[r2SCAN+rVV10] Nb2Mn3Si [R-3m] (remark: another spin order may be lower): net magnetic moment = 4.03 μB per formula unit
[DFT (r2SCAN)] Pt1 Rb6 Sn1 [Amm2, No. 38]: net magnetic moment = 0.5 μB per formula unit
[hybrid DFT (HSE06)] Gd1 Li1 O2 [R-3m, No. 166] (remark: other calculations of this phase find no net moment): net magnetic moment = 7.0 μB per formula unit
[r2SCAN+D4] Br1 Cu1 S1 [P2_1/c, No. 14]: net magnetic moment = 0.00 μB per formula unit